ScHf3N2S2 (P3m1) by BEEF-vdW → unit cell volume 115.7 Å³, number of formula units Z 1, volume per atom 14.46 Å³